Simulation summary

compound	symmetry	theory	cell volume V (4 atoms) [Å³]	volume per atom [Å³]
ZrMoN2	P-3m1	DFT-PBE	44.68	11.17